Simulation summary

| Formula | Symmetry | Functional | Result |
|---|---|---|---|
| LaB2C2 | P4/mbm | MS-B86bl | unit cell volume 116.4 Å³; number of atoms in the cell 10 |
| NbS (niobium monosulfide) | P-6m2 | r²SCAN | unit cell volume (2 atoms) 31.25 Å³; volume per atom 15.63 Å³ |
| AuCd3 intermetallic | Pm-3m | SevenNet-0 (machine-learned potential) | unit cell volume (4 atoms) 82.45 Å³ |
| Sc2ZnAl intermetallic | P4/mmm | r²SCAN | unit cell volume (Z = 1) 75.63 Å³; volume per atom 18.91 Å³ |